crystal & symmetry & system & functional & remark & result \\
\hline
enargite-type Cu$_{3}$PSe$_{4}$ & - & mobile electrons & HSE06+SOC & - & thermopower S with 1e+18 carriers/cm³ at 300 K -389 uV/K; thermopower S with 1e+19 carriers/cm³ at 300 K -226 uV/K; thermopower S with 1e+20 carriers/cm³ at 300 K -106 uV/K; thermopower S with 1e+21 carriers/cm³ at 300 K -46 uV/K \\
SnHgCu$_{2}$TeS$_{3}$ & Cm & hole carriers & r²SCAN+SOC & The undoped crystal's own electrons and holes change the coefficient by 10 μV/K or more up to 10¹⁹ per cm³ at 300 K, up to 10²⁰ at 600 K and up to 10²⁰ at 900 K, and the second set's often at heavier doping and lower temperature too. Those values, of which some even have their sign reversed, hang on the gap, and on giving electrons and holes the same relaxation time. r2SCAN usually makes a gap too narrow. HSE06 gives these bands a gap of 0.51 eV & thermopower S with 1e+18 carriers/cm³ at 300 K -37 uV/K; thermopower S with 1e+19 carriers/cm³ at 300 K 132 uV/K; thermopower S with 1e+20 carriers/cm³ at 300 K 153 uV/K; thermopower S with 1e+21 carriers/cm³ at 300 K 71 uV/K \\
Sc$_{2}$GeSe$_{4}$ & Fd-3m & hole carriers & HSE06+SOC & - & thermopower S with 1e+18 carriers/cm³ at 300 K 596 uV/K; thermopower S with 1e+19 carriers/cm³ at 300 K 399 uV/K; thermopower S with 1e+20 carriers/cm³ at 300 K 216 uV/K; thermopower S with 1e+21 carriers/cm³ at 300 K 69 uV/K \\
Sc$_{2}$O$_{2}$S & P-3m1 & mobile electrons & r²SCAN+SOC & - & thermopower S with 1e+18 carriers/cm³ at 300 K -530 uV/K; thermopower S with 1e+19 carriers/cm³ at 300 K -333 uV/K; thermopower S with 1e+20 carriers/cm³ at 300 K -152 uV/K; thermopower S with 1e+21 carriers/cm³ at 300 K -41 uV/K \\
SiNF & Pmn2$_{1}$ & hole carriers & HSE06+SOC & - & thermopower S with 1e+18 carriers/cm³ at 300 K 594 uV/K; thermopower S with 1e+19 carriers/cm³ at 300 K 397 uV/K; thermopower S with 1e+20 carriers/cm³ at 300 K 208 uV/K; thermopower S with 1e+21 carriers/cm³ at 300 K 73 uV/K \\
In$_{5}$AgTe$_{8}$ & P-42m & mobile electrons & HSE06+SOC & - & thermopower S with 1e+18 carriers/cm³ at 300 K -237 uV/K; thermopower S with 1e+19 carriers/cm³ at 300 K -110 uV/K; thermopower S with 1e+20 carriers/cm³ at 300 K -58 uV/K \\
Hg$_{3}$SiS$_{2}$F$_{6}$ & P-3m1 & hole carriers & r²SCAN+SOC & - & thermopower S with 1e+18 carriers/cm³ at 300 K 743 uV/K; thermopower S with 1e+19 carriers/cm³ at 300 K 544 uV/K; thermopower S with 1e+20 carriers/cm³ at 300 K 347 uV/K; thermopower S with 1e+21 carriers/cm³ at 300 K 155 uV/K \\
ScRb$_{2}$Si$_{4}$O$_{10}$F & I4/m & hole carriers & HSE06+SOC & - & thermopower S with 1e+18 carriers/cm³ at 300 K 696 uV/K; thermopower S with 1e+19 carriers/cm³ at 300 K 498 uV/K; thermopower S with 1e+20 carriers/cm³ at 300 K 301 uV/K; thermopower S with 1e+21 carriers/cm³ at 300 K 115 uV/K \\
monoclinic Y2O3 & C2/m & electrons & r²SCAN+SOC & - & thermopower S with 1e+18 carriers/cm³ at 300 K -522 uV/K; thermopower S with 1e+19 carriers/cm³ at 300 K -326 uV/K; thermopower S with 1e+20 carriers/cm³ at 300 K -149 uV/K; thermopower S with 1e+21 carriers/cm³ at 300 K -52 uV/K \\
C₁₀H₈AgN₃O₂ & P2/c & electrons & HSE06+SOC & - & thermopower S with 1e+18 carriers/cm³ at 300 K -647 uV/K; thermopower S with 1e+19 carriers/cm³ at 300 K -449 uV/K; thermopower S with 1e+20 carriers/cm³ at 300 K -255 uV/K; thermopower S with 1e+21 carriers/cm³ at 300 K -80 uV/K \\
Sr$_{6}$TeSe$_{3}$S$_{2}$ & C2/m & hole carriers & HSE06+SOC & - & thermopower S with 1e+18 carriers/cm³ at 300 K 437 uV/K; thermopower S with 1e+19 carriers/cm³ at 300 K 246 uV/K; thermopower S with 1e+20 carriers/cm³ at 300 K 98 uV/K; thermopower S with 1e+21 carriers/cm³ at 300 K 24 uV/K \\
weberite-type TaLa$_{3}$O$_{7}$ & - & hole carriers & HSE06+SOC & - & thermopower S with 1e+18 carriers/cm³ at 300 K 616 uV/K; thermopower S with 1e+19 carriers/cm³ at 300 K 418 uV/K; thermopower S with 1e+20 carriers/cm³ at 300 K 224 uV/K; thermopower S with 1e+21 carriers/cm³ at 300 K 73 uV/K \\
CaIrO3-type MgGeO$_{3}$ & - & mobile electrons & HSE06+SOC & - & thermopower S with 1e+18 carriers/cm³ at 300 K -344 uV/K; thermopower S with 1e+19 carriers/cm³ at 300 K -160 uV/K; thermopower S with 1e+20 carriers/cm³ at 300 K -45 uV/K \\
ZnCaSi & P6$_{3}$/mmc & hole carriers & HSE06+SOC & - & thermopower S with 1e+18 carriers/cm³ at 300 K -22 uV/K; thermopower S with 1e+19 carriers/cm³ at 300 K -20 uV/K \\
ordered Hf$_{0.75}$Zr$_{0.25}$S$_{2}$ & R-3m & hole carriers & r²SCAN+SOC & The undoped crystal's own electrons and holes change the coefficient by 10 μV/K or more up to 10¹⁸ per cm³ at 900 K, and the second set's often at heavier doping and lower temperature too. Those values hang on the gap, and on giving electrons and holes the same relaxation time. r2SCAN usually makes a gap too narrow. HSE06 gives these bands a gap of 1.69 eV & thermopower S with 1e+18 carriers/cm³ at 300 K 612 uV/K; thermopower S with 1e+19 carriers/cm³ at 300 K 413 uV/K; thermopower S with 1e+20 carriers/cm³ at 300 K 216 uV/K; thermopower S with 1e+21 carriers/cm³ at 300 K 58 uV/K \\
AlHg$_{2}$AgTe$_{4}$ & I-42m & hole carriers & HSE06+SOC & - & thermopower S with 1e+18 carriers/cm³ at 300 K 470 uV/K; thermopower S with 1e+19 carriers/cm³ at 300 K 275 uV/K; thermopower S with 1e+20 carriers/cm³ at 300 K 108 uV/K; thermopower S with 1e+21 carriers/cm³ at 300 K 32 uV/K \\